Computed values

According to DFT (r2SCAN), Rb2PbO3 (Cmc21) (remark: signs depend on the cell's orientation) has a NLO coefficient d32 of -4.77 pm/V, a NLO coefficient d33 of 3.04 pm/V and a NLO coefficient d31 of 2.65 pm/V.
At the DFT (r2SCAN) level, quartz-type BAsO4 (remark: signs depend on the cell's orientation) shows a NLO coefficient d11 of 1.92 pm/V.
According to DFT (r2SCAN), Sn2SeS (Pmc21) (remark: signs depend on the cell's orientation) has a NLO coefficient d33 of 17.6 pm/V, a NLO coefficient d31 of -9.61 pm/V and a NLO coefficient d32 of -2.01 pm/V.
According to DFT (r2SCAN), Zn5TeSe4 (I-4m2) (remark: signs depend on the cell's orientation) has a NLO coefficient d31 of -28.3 pm/V.
At the DFT (r2SCAN) level, GeTe2 (No. 122) (remark: signs depend on the cell's orientation) shows a NLO coefficient d14 of 278 pm/V.
At the DFT (r2SCAN) level, Na(CH4ON2)Cl·H2O (No. 5) (remark: signs depend on the cell's orientation) shows a NLO coefficient d23 of -0.35 pm/V, a NLO coefficient d14 of -0.27 pm/V, a NLO coefficient d16 of 0.26 pm/V and a NLO coefficient d22 of -0.20 pm/V.
At the DFT (r2SCAN) level, BaNdZn3GaO7 (P63mc) (remark: signs depend on the cell's orientation) shows a NLO coefficient d33 of 2.24 pm/V and a NLO coefficient d31 of -0.06 pm/V.
At the DFT (r2SCAN) level, SrCaLaBiO6 (Pc) (remark: signs depend on the cell's orientation) shows a NLO coefficient d32 of 2.06 pm/V, a NLO coefficient d31 of -1.49 pm/V, a NLO coefficient d12 of 1.17 pm/V, a NLO coefficient d11 of -1.15 pm/V, a NLO coefficient d13 of 0.43 pm/V and a NLO coefficient d33 of -0.37 pm/V.
At the DFT (r2SCAN) level, SrGeOS2 (P212121) (remark: signs depend on the cell's orientation) shows a NLO coefficient d14 of -0.78 pm/V.
According to DFT (r2SCAN), the Mg-Ti-Rh-Al compound MgTiRhAl (No. 216) (remark: signs depend on the cell's orientation) has a NLO coefficient d14 of 54.0 pm/V.
At the DFT (r2SCAN) level, sodium indium bromide (NaInBr4) (No. 19) (remark: signs depend on the cell's orientation) shows a NLO coefficient d14 of -0.66 pm/V.
At the DFT (r2SCAN) level, IO2F (P212121) (remark: signs depend on the cell's orientation) shows a NLO coefficient d14 of -6.99 pm/V.
At the DFT (r2SCAN) level, Mo3Se4S2 (No. 156) (remark: signs depend on the cell's orientation) shows a NLO coefficient d33 of -10.2 pm/V, a NLO coefficient d22 of -5.91 pm/V and a NLO coefficient d31 of 3.90 pm/V.
At the DFT (r2SCAN) level, PrP3O9·3H2O (No. 174) (remark: signs depend on the cell's orientation) shows a NLO coefficient d22 of -0.24 pm/V and a NLO coefficient d11 of -0.09 pm/V.